Q: What does DFT (r2SCAN) give for ZrY2CaO6 in R3, rhombohedral (calculated at 600 K)?
A: The a-axis phonon thermal conductivity κ_ph is 4.7 W/(m·K), the lattice thermal conductivity κ_l in the b direction is 4.7 W/(m·K) and the lattice thermal conductivity along the c axis is 4.2 W/(m·K).

Q: What does DFT (r2SCAN) give for PtAs2 in Pa-3, cubic (calculated at 300 K)?
A: The lattice contribution to the thermal conductivity is 27 W/(m·K), the lattice contribution to thermal conductivity in the isotopically pure limit is 27 W/(m·K), the lattice thermal conductivity at a grain size of 100 nm is 11 W/(m·K), the lattice heat diffusivity is 13 mm²/s, the isochoric heat capacity Cv is 2.12 MJ/(m³ K) and the heat-capacity-weighted anharmonic linewidth-to-frequency ratio in percent is 0.22.
Experimentally, it has a thermal conductivity of 40 W/(m K) (300 K).

Q: What does r2SCAN+U give for Bi2MnSnO6 in R3 (at 300 K)?
A: The a-axis phonon thermal conductivity κ_ph is 2.8 W/(m·K), the lattice thermal conductivity κ_l in the b direction is 2.8 W/(m·K) and the lattice thermal conductivity along the c axis is 3.0 W/(m·K).

Q: What does DFT (r2SCAN) give for alpha-Pt3Nb (calculated at 600 K) (remark: metallic, and in good metals electrons carry most of the heat; the lattice part leaves out scattering by electrons, so may be too high)?
A: The a-axis phonon thermal conductivity κ_ph is 2.4 W/(m·K), the lattice thermal conductivity κ_l in the b direction is 2.6 W/(m·K) and the lattice thermal conductivity along the c axis is 2.0 W/(m·K).

Q: What does DFT (r2SCAN) give for cordierite (Al4Mg2Si5O18) (calculated at 300 K)?
A: The a-axis phonon thermal conductivity κ_ph is 5.3 W/(m·K), the lattice thermal conductivity κ_l in the b direction is 6.6 W/(m·K) and the lattice thermal conductivity along the c axis is 8.8 W/(m·K).
When Al4Mg2Si5O18 (Cccm) is measured, the thermal conductivity is 3.22 W/(m K) (cordierite) and the thermal conductivity is 3.2 W/(m K) (cordierite, 293 K).

Q: What does DFT (r2SCAN) give for YTiSbO6 in P-31c (at 600 K)?
A: The a-axis phonon thermal conductivity κ_ph is 4.3 W/(m·K), the lattice thermal conductivity κ_l in the b direction is 4.3 W/(m·K) and the lattice thermal conductivity along the c axis is 3.5 W/(m·K).

Task: estimate the r2SCAN+rVV10 result for GaAgTeSe in Cc, monoclinic (calculated at 300 K).
Answer: lattice contribution to the thermal conductivity 0.94 W/(m·K), lattice contribution to thermal conductivity in the isotopically pure limit 0.95 W/(m·K), lattice thermal conductivity at a grain size of 100 nm 0.73 W/(m·K), lattice heat diffusivity 0.65 mm²/s, isochoric heat capacity Cv 1.46 MJ/(m³ K) and heat-capacity-weighted anharmonic linewidth-to-frequency ratio in percent 4.2

Task: estimate the DFT (r2SCAN) result for MnKP in P4/nmm, tetragonal (calculated at 300 K).
Answer: lattice contribution to the thermal conductivity 7.8 W/(m·K), lattice contribution to thermal conductivity in the isotopically pure limit 7.8 W/(m·K), lattice thermal conductivity at a grain size of 100 nm 5.0 W/(m·K), lattice heat diffusivity 4.6 mm²/s, isochoric heat capacity Cv 1.70 MJ/(m³ K) and heat-capacity-weighted anharmonic linewidth-to-frequency ratio in percent 1.4